Simulation summary

We ran r²SCAN on CaRu2As2 [I4/mmm] and found that its electric field gradient Vzz at Ca is -2.04 ×10²¹ V/m², its quadrupole asymmetry parameter for calcium is 0.00, its magnitude of CQ(Ca) is 2.01 MHz, its position of the highest-frequency peak in the calcium NQR spectrum is 0.430 MHz, its electric field gradient Vzz at Ru is 1.66 ×10²¹ V/m² and its quadrupole asymmetry parameter for ruthenium is 0.00.
When Na2Al2Se3 [C2/m] is calculated with r²SCAN, the electric field gradient Vzz at Al is -3.59 ×10²¹ V/m², the quadrupole asymmetry parameter for aluminum is 0.03, the magnitude of CQ(Al) is 12.7 MHz and the position of the highest-frequency peak in the aluminum NQR spectrum is 3.82 MHz.
We ran r²SCAN on Ni3PdN [Cmmm] and found that its electric field gradient Vzz at N is -1.83 ×10²¹ V/m², its quadrupole asymmetry parameter for nitrogen is 0.05, its magnitude of CQ(N) is 0.906 MHz and its position of the highest-frequency peak in the nitrogen NQR spectrum is 0.692 MHz.
We ran r²SCAN on Ti4SiN2S [P-6m2] and found that its electric field gradient Vzz at Si is -7.70 ×10²¹ V/m², its quadrupole asymmetry parameter for silicon is 0.00, its electric field gradient Vzz at N is 0.04 ×10²¹ V/m², its electric field gradient Vzz at S is 3.48 ×10²¹ V/m², its quadrupole asymmetry parameter for sulfur is 0.00 and its magnitude of CQ(S) is 5.85 MHz.
We ran r²SCAN on Zn3Rh3O8 [R-3m] and found that its electric field gradient Vzz at Rh is -3.92 ×10²¹ V/m² and its quadrupole asymmetry parameter for rhodium is 1.
When Sr2RhSn2 [C2/m] is calculated with r²SCAN, the electric field gradient Vzz at Rh is 5.63 ×10²¹ V/m² and the quadrupole asymmetry parameter for rhodium is 0.18.
When TlHSeO3 [P-1] is calculated with r²SCAN, the electric field gradient Vzz at Tl is -5.05 ×10²¹ V/m², the quadrupole asymmetry parameter for thallium is 0.64, the electric field gradient Vzz at H is 2.73 ×10²¹ V/m², the quadrupole asymmetry parameter for hydrogen is 0.14, the magnitude of CQ(H) is 0.189 MHz and the position of the highest-frequency peak in the hydrogen NQR spectrum is 0.148 MHz.
When Li2BaAl2Ge2 [R-3m] is calculated with r²SCAN, the electric field gradient Vzz at Ge is -5.58 ×10²¹ V/m², the quadrupole asymmetry parameter for germanium is 0.00, the magnitude of CQ(Ge) is 26.5 MHz and the position of the highest-frequency peak in the germanium NQR spectrum is 4.41 MHz.